Computed values

formula & space group & theory & remark & result \\
\hline
Ni₅Fe₄Si₃ & Imm2, no. 44 & r²SCAN & - & net moment 12.33 μB per formula unit \\
MnTe & P4₂/mnm, no. 136 & HSE06 & not the ground state & total magnetic moment 5.00 μB per formula unit \\
Co₂Mg₃CaH₁₂ & P4̄m2, no. 115 & r²SCAN & - & total spin moment 0.00 μB/formula unit \\
Al₃Zr₂ & Fdd2, no. 43 & r²SCAN & - & total magnetic moment 0.00 μB per formula unit \\
LaMn2Si2 & I4/mmm & GGA-PBEsol & other calculations of this phase find no net moment & net magnetic moment 3.37 μB/formula unit \\
RhNb3O10 & Pm & r²SCAN & - & magnetic moment 0.00 μB/formula unit \\
AuSrN & C2/m, no. 12 & r²SCAN & - & total magnetic moment 0.00 μB per formula unit \\
Sr2MgBi2 & Cmc21 & r²SCAN+rVV10 & - & magnetic moment 0.00 μB per formula unit \\
PtFeO₄ & Imm2, no. 44 & r²SCAN & - & total spin moment per formula unit 0.00 μB \\
HgZn7S8 & P3m1 & r²SCAN+rVV10 & - & net magnetic moment per formula unit 0.00 μB \\
RuZrPbSrO₆ & I4̄, no. 82 & LDA & another spin order may be lower & net moment 1.95 μB/formula unit \\
Eu₂O₂Se & P3̄m1, no. 164 & PBEsol+SOC & - & magnetic moment per formula unit 11.94 μB \\
Fe₅WSi₂ & P4̄m2, no. 115 & r²SCAN & - & magnetic moment 11.29 μB per formula unit \\
U₄CeN₅ & R3̄m, no. 166 & r²SCAN & - & total magnetic moment 0.00 μB/formula unit \\
FeCo & P6̄m2, no. 187 & GGA-PBE & doubtful; another spin order may be lower & total magnetic moment per formula unit 0.86 μB \\
Cs₃BAs₂ & C2/c, no. 15 & r²SCAN+rVV10 & - & total spin moment 0.00 μB per formula unit \\
Ni₇PdPtFe₃ & Pmm2, no. 25 & GGA-PBEsol & another spin order may be lower & net magnetic moment 14.28 μB/formula unit \\
Cd₂Mg₄Ba₃Sb₆ & P3̄m1, no. 164 & GGA-PBE & - & total magnetic moment 0.00 μB/formula unit \\
In₂ZnGeN₄ & Pc, no. 7 & r²SCAN & - & total spin moment 0.00 μB/formula unit \\
Lu₂CaS₄ & C2/m, no. 12 & r²SCAN & - & net moment 0.00 μB per formula unit \\
ZrU₃K₄Se₈ & R3̄m, no. 166 & r²SCAN+rVV10 & - & magnetic moment per formula unit 0.00 μB \\
MnV4W & F-43m & LDA & another spin order may be lower & magnetic moment 1.64 μB per formula unit \\
GaZnAgS₃ & Cm, no. 8 & r²SCAN & - & total magnetic moment 0.00 μB/formula unit \\
PaCsO₃ & C2/m, no. 12 & r²SCAN & - & magnetic moment 0.00 μB per formula unit \\